Calculated properties

Compound  Space group  Case  Functional  Remark  Result
monoclinic Y5CuSe4  No. 12  -  r²SCAN  -  reflectance (450 nm) 19 %; reflectance (550 nm) 36 %; reflectance (633 nm) 46 %; reflectance (650 nm) 47 %
trigonal SrCa2N2  No. 164  free holes  r2SCAN with spin–orbit coupling  -  Seebeck coefficient at 300 K (doping 1e+18 per cm³) 670 μV/K; Seebeck coefficient at 300 K (doping 1e+19 per cm³) 472 μV/K; Seebeck coefficient at 300 K (doping 1e+20 per cm³) 277 μV/K; Seebeck coefficient at 300 K (doping 1e+21 per cm³) 111 μV/K
tetragonal BaCoAm2S5  No. 140  -  r²SCAN  -  site moments (Co) -2.30 μB; site moments (Am) 5.91 μB
tetragonal CaLa2Mg3  No. 123  -  r²SCAN  -  colour CIELAB (L*) 82; colour CIELAB (a*) -1; colour CIELAB (b*) 3; colour CIELAB (C*) 3
CaHf4O9  P-1  (212) surface  r²SCAN  -  surface energy 1.02 J/m²
tetragonal Ba2Pd4SnAs3  No. 115  -  r²SCAN  -  nearest neighbours (Pd–As) 2.60 Å; nearest neighbours (Pd–Sn) 2.67 Å; nearest neighbours (Ba–Pd) 3.41 Å
Nb2Zn3Ga  R-3m  -  r²SCAN  metallic, and in good metals electrons carry most of the heat  bulk over shear modulus 1.50; longitudinal sound speed 5.96 km/s; transverse sound speed 3.54 km/s; mean sound speed 3.92 km/s; Debye temperature 475 K; minimum lattice thermal conductivity 1.2 W/(m K)
CaNbF7  P21/m  -  r²SCAN  -  distance to the next valence band 0.11 eV
amorphous Si64Al36 oxynitride with 8% N  -  -  r2SCAN+rVV10  a learned potential made the glass  density 2.588 g/cm³; Young's modulus 98.036 GPa; mean coordination of the cations 4.120; mean bond length 1.699 Å; formation energy -2.845 eV/atom
hexagonal cadmium polonide (CdPo)  No. 186  -  GGA-PBEsol  -  shear modulus 11 GPa; Young's modulus 29 GPa
tetragonal Y2RuGa4Ge2  No. 139  -  r²SCAN  -  formation energy -0.63 eV per atom
Al–Si–La–O glass (20 at.% Al, 11.7 at.% Si, 6 at.% La and 62.3 at.% O)  -  -  a learned potential  -  density 3.344 g/cm³; number density 74.552 atoms/nm³; mean coordination of the cations 4.660